DFT results

monoclinic ZrO2, oxygen-vacancy-assisted migration of oxygen-site fluorine, q = +1 | CCSD(T) embedded in RPA+ (remark: this method missed its lab check) | migration energy within the (1 0 0) plane: 2.61 eV
4H-SiC, helium hopping between interstitial positions, q = 0 | r²SCAN (remark: this method missed its lab check) | migration energy within the (0 0 1) plane: 2.15 eV
fluorite-type CaF2, nitrogen hopping between interstitial positions, q = +1, unpaired electrons: 2 | RPA+ on HSE06's orbitals (remark: this method missed its lab check) | 3D migration barrier: 0.77 eV